Q: What does r²SCAN+rVV10 and r²SCAN give for In<sub>2</sub>Se<sub>2</sub>Te (space group I4<sub>1</sub>md, no. 109)?
A: The frequency of the most intense Raman mode is 147 cm-1, the area percentage of the strongest Raman peak is 71, the scattering efficiency of the strongest Raman line is 3800 ×10⁻⁹ per cm per sr, the combined scattering efficiency of all Raman-active modes is 5400 ×10⁻⁹ per cm per sr and the average high-frequency dielectric constant ε<sub>∞</sub> is 5.95.

Q: What does r2SCAN give for verneite (Al<sub>2</sub>Ca<sub>3</sub>F<sub>14</sub>Na<sub>2</sub>)?
A: The frequency of the most intense Raman mode is 542 cm-1, the area percentage of the strongest Raman peak is 25, the scattering efficiency of the strongest Raman line is 4.8 ×10⁻⁹ per cm per sr, the combined scattering efficiency of all Raman-active modes is 19 ×10⁻⁹ per cm per sr and the average high-frequency dielectric constant ε<sub>∞</sub> is 1.98.

Task: estimate the r2SCAN result for calcium oxalate (space group Pmna, no. 53).
Answer: frequency of the most intense Raman mode 1467 cm-1, area percentage of the strongest Raman peak 15, scattering efficiency of the strongest Raman line 27 ×10⁻⁹ per cm per sr, combined scattering efficiency of all Raman-active modes 180 ×10⁻⁹ per cm per sr and average high-frequency dielectric constant ε<sub>∞</sub> 2.22

Q: What does r2SCAN give for HgBeS2 (space group I-42d)?
A: The frequency of the most intense Raman mode is 295 cm-1, the area percentage of the strongest Raman peak is 42, the scattering efficiency of the strongest Raman line is 2200 ×10⁻⁹ per cm per sr, the combined scattering efficiency of all Raman-active modes is 5200 ×10⁻⁹ per cm per sr and the average high-frequency dielectric constant ε<sub>∞</sub> is 6.67.